m-hafnia, complex formed by Hf-site Ba and a missing O atom by DFT-r2SCAN (remark: the host may rearrange around Ba_Hf–v_O(+2); a lower state of Ba_Hf–v_O(+2) may be missing) => metastable transition level above valence band (+2/+1) 0.23 eV
melt-quenched amorphous (HfO2)0.604(Al2O3)0.157(La2O3)0.101(TiO2)0.138 by r2SCAN+rVV10 (remark: a learned potential made the glass; this method failed its lab check; its conductivities tend to be low) => Allen-Feldman thermal conductivity at 300 K 0.786 W/(m K), thermal diffusivity at 300 K 0.328 mm²/s
RbKCdI4 in P21/m by r2SCAN+rVV10 => field gradient Vzz (Rb) -1.41 ×10²¹ V/m², field gradient's asymmetry (Rb) 0.02, quadrupole coupling size (Rb) 4.54 MHz, highest NQR line (Rb) 2.27 MHz, field gradient Vzz (K) 0.71 ×10²¹ V/m², field gradient's asymmetry (K) 0.90
Ta6CrRu5 in Cmmm by DFT-r2SCAN => magnon bandwidth 189 meV
Y2MnO4(AsO4) in I-4m2, No. 119 by DFT-HSE06 => calculated band gap 3.29 eV
Ruddlesden-Popper barium orthostannate, Sn-on-Ba antisite defect, growth conditions giving the lowest defect formation energy by r2SCAN with HSE06 band edges => formation energy with Fermi level in mid gap 1.82 eV
Sc3Ge2SbTe8 in Cm by r2SCAN+rVV10 => volume 29.7 Å³/atom
BaRhIn6 in P4/mmm by DFT-r2SCAN (remark: metallic, and in good metals electrons carry most of the heat) => bulk over shear modulus 2.13, longitudinal sound speed 3.57 km/s, transverse sound speed 1.92 km/s, mean sound speed 2.14 km/s, Debye temperature 214 K, minimum lattice thermal conductivity 0.47 W/(m K)
BaRuRhP2 in I-4m2 by SevenNet-l3i5 (machine-learned potential) => shear modulus (Hill average) 32.12 GPa, Young's modulus (Hill average) 85.31 GPa, elastic constant C11 162.0 GPa, elastic constant C12 81.98 GPa, elastic constant C13 49.51 GPa, elastic constant C33 97.33 GPa
YPd6Ge in P4/mmm, No. 123 by DFT-r2SCAN => field gradient Vzz (Y) 0.97 ×10²¹ V/m², field gradient's asymmetry (Y) 0.00, field gradient Vzz (Ge) -1.68 ×10²¹ V/m², field gradient's asymmetry (Ge) 0.00, quadrupole coupling size (Ge) 7.98 MHz, highest NQR line (Ge) 1.33 MHz
Rb4CePa3O12 in Im-3m, No. 229 by DFT-r2SCAN => electrons per atom (filled shells, Pa 6d) 1.7, band centre from the Fermi level (filled shells, Pa 6d) -2.52 eV, electrons per atom (filled shells, Pa 5f) 1.5, band centre from the Fermi level (filled shells, Pa 5f) -1.38 eV, electrons per atom (filled shells, O 2p) 4.7, band centre from the Fermi level (filled shells, O 2p) -1.51 eV
Mg3Fe4V6O24 in P-1, No. 2 by r2SCAN+U => net magnetic moment 0.00 μB/atom